compound, symmetry, case, theory, remark, result
GaTeF, Pnnm, -, r²SCAN+rVV10, without LO-TO splitting, highest-frequency Γ mode without LO–TO splitting 592 cm-1
MgCd(SeO3)2, P2_1/c, -, HSE06, -, calculated min. direct gap 5.34 eV
B1 scandium monoselenide, -, -, optB88-vdW, -, density of states within about 0.4 eV of the Fermi energy 0.587 states/eV per atom
Ta3Sb, Pm-3n, -, r2SCAN, without LO-TO splitting, highest-frequency Γ mode without LO–TO splitting 215 cm-1
Sc4UN5, I4/mmm, -, HSE06, -, calculated VBM–CBM gap 0.00 eV
TlCu2Te2, I4/mmm, -, r2SCAN, -, minimum plasma frequency over polarization directions 1.76 eV; solar absorptance of a flat surface 58 %; plasmonic quality factor −ε_1/ε_2 at 350 nm 0.12; reflectivity at 350 nm 46 %; luminous transmittance in daylight (10 nm film) 44 %; reflectance difference between polarizations at 350 nm 16 points
alpha-tin, -, "+2.25% biaxial strain in (110), no Poisson relaxation", r2SCAN, -, density of states within about 0.2 eV of the Fermi energy 0.050 states/eV per atom; elastic strain energy 10.89 meV/atom; mean in-plane stress σ_∥ (positive = tensile) 2.073 GPa
CsAsF6 (cesium hexafluoroarsenate), R-3, -, r2SCAN, -, cell volume per atom 17.0 Å³/atom
Cs2MgF4, Pnma, -, r2SCAN, -, crystal density 3.98 g/cm^3; energy above the convex hull of competing phases 74 meV/atom; cohesion energy 4.20 eV atom⁻¹
Li3TaS4, C2, -, r2SCAN, -, calculated min. direct gap 2.41 eV
Ba2SrNbO5(OH), P1, "gap: HSE06, wavelength: 1064, thickness: 500", "r²SCAN with independent particles and HSE06's gap, where absorption reaches 1 per μm", 0.36 eV above the gap, photon energy at which the absorption coefficient reaches 1 μm⁻¹ 5.44 eV
Ti2GaSi, P6_3/mmc, -, r2SCAN, -, cell volume per atom 17.2 Å³/atom
MgInGaTe4, I-4, -, HSE06 with spin-orbit coupling, -, "fraction of the CBM spin texture along a single axis (HSE06) 50 %; HSE06 overall share of conduction-band-edge spins along a single axis 50 %; ΔE_valley (VBM, HSE06) 0.000 meV; E_g^dir − E_g (HSE06+SOC) 0.02 eV"
NiBr2 (nickel(II) bromide), R-3m, "atomically thin sheet, 3-layer", MACE-MPA-0+D3(BJ) (machine-learned potential), -, cleaving energy 0.29 J m⁻²
WMoSe3Te, P3m1, -, SCAN, -, calculated min. direct gap 0.891 eV
In2PAs, Pmn2_1, -, r2SCAN, -, direction-averaged hole mass m_h (harmonic mean) 0.119 m0